HSE06, as a correction to r2SCAN+rVV10 gives the (001) surface of PbZrO4 (space group I41/a) (remark: about 0.8 eV less on a face of like energy) a surface HSE06 ionization potential of 8.07 eV and a surface EA (HSE06) of 5.07 eV.
HSE06, as a correction to r2SCAN+rVV10 predicts that the (110) facet of tetragonal Ga2GeSe (space group No. 122) has a surface HSE06 ionization potential of 5.21 eV and an electron affinity χ of the lowest-energy surface calculated with HSE06 of 3.83 eV.
HSE06, as a correction to r2SCAN+U+rVV10 predicts that the (001) facet of monoclinic LiCa2Mg12Ni4AlO20 (space group No. 12) (against: Si) has a surface HSE06 ionization potential of 4.91 eV and a surface EA (HSE06) of -0.10 eV.
HSE06, as a correction to r2SCAN+rVV10 gives the (130) facet of orthorhombic Ca4N2S (space group No. 63) a surface HSE06 ionization potential of 3.54 eV and an electron affinity χ of the lowest-energy surface calculated with HSE06 of 1.62 eV.